First-principles data

[r²SCAN] TiNb2Zn (P4mm): V_zz at the Ti nucleus = 0.93 ×10²¹ V/m², Ti-site field-gradient asymmetry parameter = 0.00, Ti quadrupolar coupling magnitude = 5.57 MHz, highest pure quadrupole resonance frequency of titanium = 1.19 MHz, V_zz at the Zn nucleus = -3.41 ×10²¹ V/m², Zn-site field-gradient asymmetry parameter = 0.00
[r²SCAN] Ba2Ru2Si2C (C2/m): optical absorption per unit volume of a small spherical particle in water between 400 and 700 nm = 15 μm²/μm³, optical absorption per unit volume of a small spherical particle in water between 700 and 1350 nm = 9.0 μm²/μm³
[GGA-PBEsol] Be2Si2PAs3 (C2, #5): theoretical largest spacing between adjacent energy levels near the Fermi level = 0.809 eV, theoretical ε(lowest unoccupied) − ε(highest occupied) = 0.809 eV
[r²SCAN] Al12Zn12ScLi4 (I-43m, #217): volume per atom = 15.4 Å3/atom
[HSE] Bi6TeO12(14-50) slab (R-3, #148), 2 Bi (out of Bi6TeO4) termination above 2 O, 2 O, Bi4TeO4 (out of Bi6TeO4) and 2 O, from the bulk band edges: surface ionization potential = 5.63 eV
[r2SCAN+rVV10] C15H15NO8 (P-1, #2): V_zz at the N nucleus = -2.55 ×10²¹ V/m², N-site field-gradient asymmetry parameter = 0.01, N quadrupolar coupling magnitude = 1.26 MHz, highest pure quadrupole resonance frequency of nitrogen = 0.950 MHz
[GGA-PBEsol] Zn5VHf6(010) slab (Cmmm, #65), 6.9 Å film: average nearest-neighbor distance ⟨d_NN⟩ = 2.763 Å, film thickness measured between the outermost atomic centers = 4.727 Å, minimum interatomic distance = 2.702 Å
[TASK] Si2S3 (Pnma, #62): theoretical difference between the minimum direct gap and the fundamental gap with the TASK functional = 0.03 eV
[r²SCAN] Ba2NF (R-3m, #166) (remark: without LO-TO splitting): highest Γ-point phonon frequency = 390 cm⁻¹
[HSE06 + SOC] CdCu2GeSe2S2 (C2, #5), free carriers (electrons): thermoelectric power at 900 K and a carrier density of 1e+18 cm⁻³ = -398 μV K⁻¹, thermoelectric power at 900 K and a carrier density of 1e+19 cm⁻³ = -211 μV K⁻¹, thermoelectric power at 900 K and a carrier density of 1e+20 cm⁻³ = -98 μV K⁻¹
[r²SCAN] Ga4InLa5 (P4/mmm, #123): mean Bader charge on lanthanum atoms = 1.20 e, mean Bader charge on indium atoms = -1.12 e, mean Bader charge on gallium atoms = -1.22 e
[r2SCAN shifted to the HSE06 gap] ZnCuF5 (C2/c, #15): n(589 nm) at 43° from the b axis = 1.86, n(589 nm) at 47° from the b axis = 1.92, n(589 nm) at 23° from c = 2.06